Calculated properties

Task: estimate the HSE06 result for monoclinic Cu2CdSiSe3S in Cm.
Answer: theoretical minimum direct band gap 1.68 eV

Task: estimate the r2SCAN result for Ho2Al3Ge4 in Cmce.
Answer: stiffness matrix element C11 98.4 GPa, stiffness matrix element C12 54.0 GPa, stiffness matrix element C13 70.6 GPa, stiffness matrix element C22 161 GPa, stiffness matrix element C23 62.3 GPa and stiffness matrix element C33 133 GPa

Task: estimate the r²SCAN + spin-orbit coupling result for holes in the valence band of tetragonal calcium zirconium vanadium oxide CaZrV2O8 in I-4m2.
Answer: 600 K Seebeck coefficient when doped to 1e+18 carriers per cubic centimeter 813 μV/K, 600 K Seebeck coefficient when doped to 1e+19 carriers per cubic centimeter 615 μV/K, 600 K Seebeck coefficient when doped to 1e+20 carriers per cubic centimeter 417 μV/K and 600 K Seebeck coefficient when doped to 1e+21 carriers per cubic centimeter 226 μV/K

Q: What does r²SCAN+rVV10 give for rhombohedral potassium neptunium chloride K3NpCl6 in R-3?
A: The conduction-band density-of-states effective mass is 21 mₑ, the effective conduction band density of states (300 K) is 2.5e+21 cm^-3, the spacing of the two lowest conduction bands in the spin channel of the CBM is 0.12 eV, the energy offset to the CBM of the other spin channel is 0.77 eV, the density of states effective mass of holes is 11 mₑ and the effective valence band density of states (300 K) is 8.9e+20 cm^-3.

Task: estimate the r2SCAN result for Cs2Na2B10O17 in C2/c.
Answer: stiffness matrix element C44 46.0 GPa, stiffness matrix element C55 24.8 GPa, stiffness matrix element C66 12.4 GPa, stiffness matrix element C15 -17.0 GPa, stiffness matrix element C25 3.8 GPa and stiffness matrix element C35 -28.4 GPa

Task: estimate the PBEsol result for orthorhombic Sc-Ti-Ag compound ScTiAg2 in Pmma (constrained to the ScTiPt2 lattice).
Answer: average nearest-neighbor distance ⟨d_NN⟩ 2.744 Å and average of the 12 shortest interatomic distances from the Ag site 2.841 Å

Q: What does r2SCAN give for monoclinic potassium yttrium pyrophosphate (KYP2O7) in P2_1/c?
A: The mean atomic volume is 15.6 Å^3/atom.

Task: estimate the PBEsol result for W2Ru3Ag3 in Amm2.
Answer: θ_D^el 351.0 K